1. orthorhombic YMg2Ni (No. 63): DFT-PBE unit-cell volume 334.4 Å³, number of formula units Z 4
2. Ga2NAs (P3m1): DFT-PBEsol unit-cell volume (8 atoms) 132.6 Å³
3. rhombohedral PbGa2I6 (No. 146): r2SCAN+rVV10 unit cell volume (hexagonal axes, 27 atoms) 1092 Å³
4. rhombohedral BaPbF2Cl2 (No. 166): DFT-PBEsol cell volume (hexagonal axes) 451.4 Å³, number of formula units Z 3
5. tetragonal aluminum orthoarsenate (No. 109): DFT-PBEsol unit cell volume 220.5 Å³, number of atoms in the cell 24, volume per atom 9.188 Å³
6. cubic CaRh3O4 (No. 223): DFT (r2SCAN) unit cell volume 183.7 Å³, number of atoms in the cell 16, volume per atom 11.48 Å³
7. Mg7ZnSi4 (P-43m): SCAN conventional cell volume 244.4 Å³, number of formula units Z 1
8. Pd2InGa (P21): DFT (r2SCAN) unit cell volume 131.2 Å³, number of formula units Z 2, volume per atom 16.40 Å³
9. tetragonal CaAgIn (No. 139): DFT-PBEsol conventional cell volume (12 atoms) 304.2 Å³, volume per atom 25.35 Å³
10. trigonal MoGe3S4Se4 (No. 156): r2SCAN+rVV10 unit cell volume (12 atoms) 250.8 Å³
11. ordered Hf0.5Zr0.5O2 (No. 4): RPBE conventional cell volume (12 atoms) 145.8 Å³
12. CoRuP (F-43m): DFT (r2SCAN) unit cell volume (Z = 4) 151.9 Å³
13. trigonal CaZn2As2 (No. 164): DFT-PBE cell volume V (5 atoms) 106.8 Å³
14. tetragonal CdPb4Se5 (No. 139): DFT-PBEsol volume of the conventional unit cell (20 atoms) 546.7 Å³
15. trigonal Cd5HgTe6 (No. 157): Stillinger-Weber (force field) volume of the unit cell 407.2 Å³, number of atoms in the cell 12, volume per atom 33.93 Å³
16. RuFe (Cmmm): DFT-PBE unit-cell volume (4 atoms) 53.05 Å³, volume per atom 13.26 Å³
17. rhombohedral GeTiO3 (No. 148): vdW-DF-cx unit cell volume (hexagonal axes, 30 atoms) 415.8 Å³
18. Ge3SiTe4 (Pmn21): r2SCAN+rVV10 volume of the unit cell (16 atoms) 421.1 Å³
19. rhombohedral HgSiSb2 (No. 160): MACE-MPA-0 (machine-learned potential) unit cell volume (hexagonal axes) 388.0 Å³, number of formula units Z 3, volume per atom 32.33 Å³
20. trigonal Co6NiTa2V2 (No. 156): DFT-PBEsol conventional cell volume (11 atoms) 133.5 Å³
21. cubic spinel zinc gallium oxide: DFT-PBEsol volume of the unit cell (Z = 8) 582.6 Å³, volume per atom 10.40 Å³
22. trigonal Ca3PbSn2O9 (No. 164): MACE-MPA-0 (machine-learned potential) volume of the unit cell 214.4 Å³, number of formula units Z 1, volume per atom 14.29 Å³
23. Sn3ZrO (Pm-3m): MACE-MPA-0 (machine-learned potential) unit cell volume 103.5 Å³, number of formula units Z 1, volume per atom 20.71 Å³
24. TiZr2 (P63/mmc): DFT (r2SCAN) (remark: doubtful) volume of the unit cell 266.4 Å³, number of formula units Z 4
25. A15 V3Pd (Pm-3n): DFT-PBEsol unit cell volume (8 atoms) 107.2 Å³
26. h-tungstia (No. 191): PET-OMAD-S (machine-learned potential) volume of the conventional unit cell (12 atoms) 180.6 Å³
27. tetragonal KLiBe2As2 (No. 99): DFT (r2SCAN) cell volume 115.9 Å³, number of formula units Z 1
28. cubic CrRu (No. 221): DFT (r2SCAN) unit cell volume (Z = 1) 26.80 Å³, volume per atom 13.40 Å³
29. tetragonal ReRu2Al3Ge2 (No. 118): DFT (r2SCAN) unit cell volume 479.7 Å³, number of atoms in the cell 32, volume per atom 14.99 Å³
30. monoclinic Mg2HgZnS4 (No. 8): MACE-MPA-0 (machine-learned potential) unit-cell volume 691.6 Å³, number of formula units Z 4, volume per atom 21.61 Å³
31. hexagonal CsCdSb (No. 194): TM unit cell volume 234.7 Å³, number of atoms in the cell 6
32. AgAu3O2 (R-3m): DFT-PBEsol volume of the unit cell (hexagonal axes) 310.6 Å³, number of formula units Z 3, volume per atom 17.26 Å³